Ba₂MgNpO₆ (Fm-3m) by r2SCAN meta-GGA => average volume per atom 14.6 Å³/atom
Ca2CuRuO6 (C2) by r²SCAN shifted to the HSE06 gap => n(0) 3.33, optical permittivity ε_opt 11.1, index of refraction n for 589 nm light 2.59, optical birefringence (λ → ∞) 0.089, birefringence at 589 nm 0.954, threshold energy for direct absorption of 1 per micrometer 1.42 eV
amorphous Sb₀.₁₃Te₀.₃₇Se₀.₂₃S₀.₂₇ by r²SCAN+rVV10 (remark: a learned potential made the glass) => specific mass 4.75 g cm⁻³
LaCo₂Cu₃ (Cmmm) by r2SCAN meta-GGA => volumetric mass density 8.21 g cm⁻³, cohesive energy per atom 4.21 eV atom⁻¹, total DOS at the Fermi energy 0.472 per eV per atom